Compound & Space group & System & Functional & Result \\
\hline
tetragonal ZnAgSrGe$_{2}$ & I-4m2, tetragonal & - & r2SCAN & lowest optical phonon at the zone centre (negative if imaginary) 49.50 cm⁻¹ \\
MgZn2As2 & P-3m1 & temperature: 600, bands: hse06, carriers: electrons, doping: 19 & phonons at Γ and the response to a field (r²SCAN) & static permittivity, as AMSET was given it 28.8; polar phonon's effective energy 30 meV \\
monoclinic Os$_{4}$Cu$_{3}$O$_{12}$ & C2/m, monoclinic & - & r²SCAN+U & volume 12.6 Å³ per atom \\
LaOs4Sb12 & Im-3 & - & r2SCAN & shear modulus 62.2 GPa; Young's modulus 157 GPa; Poisson ratio 0.26; density 9.54 g/cm³; hydrostatic bulk modulus 110 GPa; universal anisotropy index 0.38 \\
monoclinic Pt$_{6}$Ni$_{2}$Mo & C2/m, monoclinic & - & r2SCAN & electrons per atom (filled shells, Mo 4d) 5.1; band centre from the Fermi level (filled shells, Mo 4d) -3.67 eV; electrons per atom (filled shells, Ni 3d) 8.8; band centre from the Fermi level (filled shells, Ni 3d) -1.60 eV; electrons per atom (filled shells, Pt 5d) 8.9; band centre from the Fermi level (filled shells, Pt 5d) -3.89 eV \\
monoclinic Co$_{3}$Tl$_{2}$Br$_{8}$ & C2/m, monoclinic & - & r²SCAN+U+rVV10 shifted to the HSE06 gap & onset of direct absorption at 1 per μm 3.24 eV; theoretical onset above band gap 0.17 eV; onset of direct absorption at 10 per μm 4.05 eV; direct absorption at 589 nm 0.00 per μm; efficiency of an ideal solar cell 0.5 μm thick by direct absorption 2.4 % \\
monoclinic Nb$_{8}$C$_{3}$N$_{2}$ & C2/m, monoclinic & - & r2SCAN & states at the Fermi level per eV per atom of its element (Nb 4d) 0.47; states at the Fermi level per eV per atom of its element (C 2p) 0.076; states at the Fermi level per eV per atom of its element (N 2p) 0.089 \\
monoclinic HgAg$_{2}$GeTe$_{3}$Se & Cm, monoclinic & conduction-band electrons & HSE06 + spin-orbit coupling & highest power factor over relaxation time (300 K) 4.2 ×10¹⁰ W/(m K² s); highest power factor over relaxation time (600 K) 15 ×10¹⁰ W/(m K² s); highest power factor over relaxation time (900 K) 28 ×10¹⁰ W/(m K² s) \\